Simulation summary

Q: What does MACE-MPA-0 (machine-learned potential) give for V<sub>3</sub>GaO<sub>6</sub> (R3, No. 146)?
A: The isotropic shear modulus μ (Hill approximation) is 61.15 GPa, the Young's modulus (Voigt–Reuss–Hill average) is 166.0 GPa, the elastic constant C<sub>11</sub> is 308.9 GPa, the elastic constant C<sub>12</sub> is 185.9 GPa, the elastic constant C<sub>13</sub> is 138.2 GPa and the elastic constant C<sub>33</sub> is 234.2 GPa.

Q: What does r2SCAN+rVV10 give for AgIn<sub>12</sub>Bi<sub>6</sub> (R-3, No. 148)?
A: The avg. Bader vol. (Ag) is 21.6 Å^3, the avg. Bader vol. (In) is 27.0 Å^3 and the avg. Bader vol. (Bi) is 34.3 Å^3.

Q: What does r2SCAN+SOC give for Ni<sub>2</sub>MnGa (I4/mmm, No. 139)?
A: The local orbital moment on Ni for spin quantisation along the c axis is 0.035 Bohr magnetons and the orbital magnetic moment of nickel with spins along the a axis is 0.024 Bohr magnetons.

Q: What does r2SCAN+rVV10 give for Cu2MgSiTe4 (I-42m) (at 300 K)?
A: The cutoff frequency for 50% of the phonon heat transport is 30 1/cm and the cutoff frequency for 90% of the phonon heat transport is 72 1/cm.

Q: What does vdW-DF3-opt1 give for HfIrCu (Cmcm, No. 63)?
A: The cell volume per atom is 15.8 Å3/atom.

Task: estimate the r2SCAN+rVV10 result for Tl3PmSb2S6 (C2/m).
Answer: energy separation between the two highest valence bands 0.01 eV

Task: estimate the HSE result for Al on Si's site next to N on O's site in ZrSiO4 (I41/amd) (remark: Al_Si–N_O(+6) has rearranged away from the named sites; Al_Si–N_O(+6) may not be converged).
Answer: spin magnetic moment in the +6 charge state 0 Bohr magnetons

Task: estimate the r2SCAN+rVV10 result for PdVS2 (Ibam).
Answer: shortest V–S distance 2.24 Å and shortest Pd–S distance 2.48 Å

Task: estimate the r²SCAN result for Cs<sub>2</sub>PtF<sub>6</sub> (P-3m1, No. 164).
Answer: elastic stiffness C11 47.4 GPa, elastic stiffness C12 20.0 GPa, elastic stiffness C13 16.2 GPa, elastic stiffness C33 30.8 GPa, elastic stiffness C44 11.7 GPa and elastic stiffness C14 -3.6 GPa

Task: estimate the r²SCAN result for L21 Co<sub>2</sub>ZrSn.
Answer: average phonon frequency of the Co atoms 177 1/cm, average phonon frequency of the Zr atoms 186 1/cm and average phonon frequency of the Sn atoms 151 1/cm

Task: estimate the r2SCAN+rVV10 result for Nb6W (C2/m).
Answer: cell volume per atom 17.5 Å3/atom

Task: estimate the r2SCAN+rVV10 result for a hcp Er (0001)/hexagonal SrCuAs (10-10) stack (remark: this method failed a lab check: work of separation).
Answer: ideal work of separation (W<sub>sep</sub>) 1.77 J m⁻²